Simulation summary

[DFT (r2SCAN)] Ag3Pt8Y [R3m]: convex hull distance ΔE_hull = 21 meV/atom, cohesive energy = 5.25 eV atom⁻¹, DOS at the Fermi level = 0.56 per eV per atom, Sommerfeld constant without mass enhancement = 15.7 mJ/(mol K²), density = 15.61 g/cm^3, energy of formation including the spin-orbit interaction = -0.380 eV atom⁻¹
[DFT (r2SCAN)] WB4 [P6_3/mmc]: convex hull distance ΔE_hull = 8 meV/atom, cohesive energy = 6.79 eV atom⁻¹, DOS at the Fermi level = 0.09 per eV per atom, Sommerfeld constant without mass enhancement = 1.05 mJ/(mol K²), density = 9.13 g/cm^3, energy of formation including the spin-orbit interaction = -0.231 eV atom⁻¹
[PBEsol+DMFT] Ni2STe [P-4m2], on the lattice of Cu2STe: Sommerfeld coefficient = 18.000 mJ/(mol K²)
[DFT (r2SCAN)] ZnNiTa [P-62m]: convex hull distance ΔE_hull = 49 meV/atom, cohesive energy = 4.89 eV atom⁻¹, DOS at the Fermi level = 0.45 per eV per atom, Sommerfeld constant without mass enhancement = 3.18 mJ/(mol K²), density = 12.34 g/cm^3, energy of formation including the spin-orbit interaction = -0.191 eV atom⁻¹
[DFT (r2SCAN)] AuMg2Ge [P4/mmm]: convex hull distance ΔE_hull = 125 meV/atom, cohesive energy = 2.99 eV atom⁻¹, DOS at the Fermi level = 0.31 per eV per atom, Sommerfeld constant without mass enhancement = 2.96 mJ/(mol K²), density = 7.38 g/cm^3, energy of formation including the spin-orbit interaction = -0.317 eV atom⁻¹
[DFT (r2SCAN)] CuSeO4·H2O [P-1]: vibrational entropy at 50 K = 12.6 J/(mol K), vibrational entropy at 100 K = 43.2 J/(mol K), vibrational entropy at 200 K = 102.6 J/(mol K), vibrational entropy at 298 K = 153.9 J/(mol K), vibrational entropy at 600 K = 267.3 J/(mol K), vibrational entropy at 1000 K = 365.4 J/(mol K)
[DFT (r2SCAN)] FeRu2Si [P4/mmm]: convex hull distance ΔE_hull = 36 meV/atom, cohesive energy = 5.90 eV atom⁻¹, DOS at the Fermi level = 0.44 per eV per atom, Sommerfeld constant without mass enhancement = 4.12 mJ/(mol K²), density = 9.42 g/cm^3
[DFT (r2SCAN)] RhZr3Se [Cmcm]: convex hull distance ΔE_hull = 76 meV/atom, cohesive energy = 5.92 eV atom⁻¹, DOS at the Fermi level = 0.42 per eV per atom, Sommerfeld constant without mass enhancement = 4.95 mJ/(mol K²), density = 7.24 g/cm^3
[DFT (r2SCAN)] CaLa2MgRu [P4/mmm]: convex hull distance ΔE_hull = 85 meV/atom, cohesive energy = 3.74 eV atom⁻¹, DOS at the Fermi level = 0.73 per eV per atom, Sommerfeld constant without mass enhancement = 8.60 mJ/(mol K²), density = 4.56 g/cm^3
[PBEsol+DMFT] B19′ PdTi: Sommerfeld coefficient = 6.102 mJ/(mol K²)
[r²SCAN+rVV10] glassy Ge18.7Ta9.8Zr1.6Te1.6O68.3 (remark: a learned potential made the glass): vibrational entropy at 300 K = 2.36 k_B per atom, zero-point energy per atom = 75.6 meV/atom
[DFT (r2SCAN)] Al3PtNiCoZr3 [P-6]: convex hull distance ΔE_hull = 0.0 meV/atom, cohesive energy = 5.56 eV atom⁻¹, DOS at the Fermi level = 0.44 per eV per atom, Sommerfeld constant without mass enhancement = 9.36 mJ/(mol K²), density = 7.51 g/cm^3, energy of formation including the spin-orbit interaction = -0.794 eV atom⁻¹